Simulation summary

According to r2SCAN+SOC, MgCd2Hg2Te5 [R3m] has a volume of the unit cell (hexagonal axes, 30 atoms) of 1047 Å³.
At the PET-OMat-S (machine-learned potential) level, Rb2Mg2AsSb [P4mm] shows a volume of the unit cell of 193.5 Å³, a number of atoms in the cell of 6 and a volume per atom of 32.25 Å³.
According to r2SCAN meta-GGA, CaMg2Tl4Al2 [C2/m] has a unit cell volume of 444.1 Å³ and a number of formula units Z of 2.
According to r2SCAN meta-GGA, Pb4CdS2Se3 [R3m] has a cell volume (hexagonal axes, Z = 3) of 808.2 Å³.